r²SCAN run on Sr3Ir2Zn4 [C2/m] finished: states at the Fermi level per eV per atom of its element (Sr 4d) = 0.43, states at the Fermi level per eV per atom of its element (Ir 5d) = 0.45, states at the Fermi level per eV per atom of its element (Zn 3d) = 0.010
r2SCAN+rVV10 run on TiZr4Te8 [No. 12] finished: states at the Fermi level per eV per atom of its element (Zr 4d) = 0.79, states at the Fermi level per eV per atom of its element (Ti 3d) = 1.26, states at the Fermi level per eV per atom of its element (Te 5s) = 0.005, states at the Fermi level per eV per atom of its element (Te 5p) = 0.10
r²SCAN run on La3N2Se [No. 164] finished: states at the Fermi level per eV per atom of its element (La 5d) = 0.37, states at the Fermi level per eV per atom of its element (La 4f) = 0.044, states at the Fermi level per eV per atom of its element (N 2p) = 0.023, states at the Fermi level per eV per atom of its element (Se 4p) = 0.034
r2SCAN+U run on VYbO3 [No. 2] finished: states at the Fermi level per eV per atom of its element (Yb 5d) = 0.019, states at the Fermi level per eV per atom of its element (Yb 4f) = 2.60, states at the Fermi level per eV per atom of its element (V 3d) = 0.32, states at the Fermi level per eV per atom of its element (O 2p) = 0.055
r²SCAN run on Au3Ge2 [P-1] finished: states at the Fermi level per eV per atom of its element (Au 5d) = 0.092, states at the Fermi level per eV per atom of its element (Ge 4s) = 0.073, states at the Fermi level per eV per atom of its element (Ge 4p) = 0.38
r²SCAN run on Sn2Au2Ba3 [No. 12] finished: states at the Fermi level per eV per atom of its element (Ba 5d) = 0.49, states at the Fermi level per eV per atom of its element (Au 5d) = 0.062, states at the Fermi level per eV per atom of its element (Sn 5s) = 0.021, states at the Fermi level per eV per atom of its element (Sn 5p) = 0.82
r²SCAN run on Al3Rh2NiTi2Hf [No. 38] finished: states at the Fermi level per eV per atom of its element (Hf 5d) = 0.25, states at the Fermi level per eV per atom of its element (Ti 3d) = 0.32, states at the Fermi level per eV per atom of its element (Ni 3d) = 0.23, states at the Fermi level per eV per atom of its element (Rh 4d) = 0.11, states at the Fermi level per eV per atom of its element (Al 3p) = 0.16
r²SCAN run on Cu2Pd5Te [No. 139] finished: states at the Fermi level per eV per atom of its element (Pd 4d) = 0.36, states at the Fermi level per eV per atom of its element (Cu 3d) = 0.10, states at the Fermi level per eV per atom of its element (Te 5s) = 0.070, states at the Fermi level per eV per atom of its element (Te 5p) = 0.25
r²SCAN run on AuRhLa2 [No. 38] finished: states at the Fermi level per eV per atom of its element (La 5d) = 0.72, states at the Fermi level per eV per atom of its element (La 4f) = 0.070, states at the Fermi level per eV per atom of its element (Rh 4d) = 0.16, states at the Fermi level per eV per atom of its element (Au 5d) = 0.041
r²SCAN run on TbAsSe [No. 62] finished: states at the Fermi level per eV per atom of its element (Tb 5d) = 0.001, states at the Fermi level per eV per atom of its element (As 4s) = 0.002, states at the Fermi level per eV per atom of its element (As 4p) = 0.009, states at the Fermi level per eV per atom of its element (Se 4p) = 0.002
r²SCAN run on Ga3AgCa2 [No. 8] finished: states at the Fermi level per eV per atom of its element (Ca 3d) = 0.40, states at the Fermi level per eV per atom of its element (Ag 4d) = 0.064, states at the Fermi level per eV per atom of its element (Ga 4s) = 0.030, states at the Fermi level per eV per atom of its element (Ga 4p) = 0.46
r²SCAN run on SnFe5U [No. 62] finished: states at the Fermi level per eV per atom of its element (U 6d) = 0.40, states at the Fermi level per eV per atom of its element (U 5f) = 1.31, states at the Fermi level per eV per atom of its element (Fe 3d) = 0.41, states at the Fermi level per eV per atom of its element (Sn 5s) = 0.020, states at the Fermi level per eV per atom of its element (Sn 5p) = 0.35
r2SCAN+rVV10 run on AuInSb2 [P2/m] finished: states at the Fermi level per eV per atom of its element (Au 5d) = 0.13, states at the Fermi level per eV per atom of its element (In 5s) = 0.094, states at the Fermi level per eV per atom of its element (In 5p) = 0.58, states at the Fermi level per eV per atom of its element (Sb 5s) = 0.065, states at the Fermi level per eV per atom of its element (Sb 5p) = 0.38
r²SCAN run on RuNb2B2 [No. 128] finished: states at the Fermi level per eV per atom of its element (Nb 4d) = 0.78, states at the Fermi level per eV per atom of its element (Ru 4d) = 0.81, states at the Fermi level per eV per atom of its element (B 2p) = 0.10
r²SCAN run on Mg2HfTa3N6 [C2/m] finished: states at the Fermi level per eV per atom of its element (Hf 5d) = 0.21, states at the Fermi level per eV per atom of its element (Ta 5d) = 0.67, states at the Fermi level per eV per atom of its element (N 2p) = 0.11
r²SCAN run on Ru9Al3B8 [P-62m] finished: states at the Fermi level per eV per atom of its element (Ru 4d) = 0.57, states at the Fermi level per eV per atom of its element (Al 3p) = 0.050, states at the Fermi level per eV per atom of its element (B 2p) = 0.069
r²SCAN run on Ta6Fe5Ni [Immm] finished: states at the Fermi level per eV per atom of its element (Ta 5d) = 0.63, states at the Fermi level per eV per atom of its element (Fe 3d) = 0.42, states at the Fermi level per eV per atom of its element (Ni 3d) = 0.65
r²SCAN run on HfNi4Al3 [R-3m] finished: states at the Fermi level per eV per atom of its element (Hf 5d) = 0.84, states at the Fermi level per eV per atom of its element (Ni 3d) = 0.51, states at the Fermi level per eV per atom of its element (Al 3p) = 0.27
r²SCAN run on Pt2GdGe2 [No. 129] finished: states at the Fermi level per eV per atom of its element (Gd 5d) = 0.66, states at the Fermi level per eV per atom of its element (Gd 4f) = 0.064, states at the Fermi level per eV per atom of its element (Pt 5d) = 0.35, states at the Fermi level per eV per atom of its element (Ge 4s) = 0.077, states at the Fermi level per eV per atom of its element (Ge 4p) = 0.32
r²SCAN run on Ga5PtV6 [No. 71] finished: states at the Fermi level per eV per atom of its element (V 3d) = 0.51, states at the Fermi level per eV per atom of its element (Pt 5d) = 0.20, states at the Fermi level per eV per atom of its element (Ga 4s) = 0.016, states at the Fermi level per eV per atom of its element (Ga 4p) = 0.12
r²SCAN run on AgPt2Y [No. 123] finished: states at the Fermi level per eV per atom of its element (Y 4d) = 0.11, states at the Fermi level per eV per atom of its element (Pt 5d) = 0.057, states at the Fermi level per eV per atom of its element (Ag 4d) = 0.045
r²SCAN run on RuNi3La2Sb4 [No. 115] finished: states at the Fermi level per eV per atom of its element (La 5d) = 0.49, states at the Fermi level per eV per atom of its element (La 4f) = 0.093, states at the Fermi level per eV per atom of its element (Ni 3d) = 0.37, states at the Fermi level per eV per atom of its element (Ru 4d) = 0.80, states at the Fermi level per eV per atom of its element (Sb 5s) = 0.047, states at the Fermi level per eV per atom of its element (Sb 5p) = 0.25
r2SCAN+rVV10 run on Ti3AsTe3 [No. 176] finished: states at the Fermi level per eV per atom of its element (Ti 3d) = 0.82, states at the Fermi level per eV per atom of its element (As 4s) = 0.001, states at the Fermi level per eV per atom of its element (As 4p) = 0.054, states at the Fermi level per eV per atom of its element (Te 5s) = 0.003, states at the Fermi level per eV per atom of its element (Te 5p) = 0.071
r²SCAN run on Al3Cu2Fe [No. 123] finished: states at the Fermi level per eV per atom of its element (Fe 3d) = 0.34, states at the Fermi level per eV per atom of its element (Cu 3d) = 0.042, states at the Fermi level per eV per atom of its element (Al 3p) = 0.13